Simulation summary

- Ag2CdGeTe3Se (Cm), point defect v_Ge: r²SCAN+rVV10 with HSE06 band edges no-phonon line energy for electron trapping by the defect in charge state +2 0.34 eV, classical electron capture barrier for charge state +2 0.00 eV
- CuGaS2(101) covered by CuAlS2(101), fit 2: r²SCAN+rVV10 (remark: not checked against measurements) valence band offset E_v(CuAlS2) − E_v(CuGaS2) -0.19 eV, conduction band offset E_c(CuAlS2) − E_c(CuGaS2) 0.76 eV
- Ti3SeTe5 (P3m1), applied [1-100]–[11-20] shear of +4.5%: LAK average DOS within approximately ±0.2 eV of the Fermi level 0.393 states/eV per atom
- alpha-TeO2 (P41212), interstitial O, in the growth that favours it most: r²SCAN with HSE06 band edges (remark: further charges may be stable) defect formation energy with E_F halfway between the VBM and CBM 1.48 eV
- Lu3Sb2S (P-3m1), fixed Sc3Sb2S cell: GGA-PBEsol ρ(300 K) 25.1 uOhm cm
- NaGaCl4 (P2_12_12_1), (100)-oriented surface: r²SCAN (remark: perhaps lowered by a distortion) surface energy γ 0.12 J m-2
- LiHgBiF6 (P3): GGA-PBEsol (remark: without LO-TO splitting) highest optical phonon frequency at Γ 405 cm-1
- Sn3GeO5 (P2_1): r²SCAN (remark: signs depend on the cell's orientation) ionic contribution to the Pockels coefficient r63 5.38 pm/V, ionic contribution to the Pockels coefficient r61 4.54 pm/V, ionic contribution to the Pockels coefficient r41 1.78 pm/V, ionic contribution to the Pockels coefficient r43 0.92 pm/V, ionic contribution to the Pockels coefficient r22 0.79 pm/V, ionic contribution to the Pockels coefficient r52 -0.52 pm/V
- RbNaSr2Br6 (R3): r²SCAN+rVV10 formation energy -2.17 eV per atom
- K2PuNb3O12 (R-3m): r²SCAN distance to the convex hull 82 meV per atom, cohesive energy 5.87 eV per atom, ρ_calc 4.50 g/cm^3, SOC-corrected formation energy -2.667 eV per atom
- Mg2B (P-3m1), (0001)-oriented surface, outermost layer Mg, subsurface Mg, Mg and 2 B: r²SCAN work function φ 3.91 eV
- CeYPdSe3 (Cmcm): r²SCAN calculated bandgap 0.50 eV
- MgW2CN2 (R-3m): r²SCAN volume per atom 9.9 Å³/atom
- MoAs2 (Cmc2_1): HSE06 formation energy -0.30 eV per atom
- beta-CdUO4: r²SCAN high-frequency dielectric constant 4.86, ionic dielectric constant 9.23, n 2.21, linear birefringence 0.459, reflectivity below the band gap 0.141, high-frequency polarizability α_∞ 11.5 Å³ per formula unit
- Ti7Al (Fm-3m): r²SCAN Fermi-level density of states 1.14 per eV per atom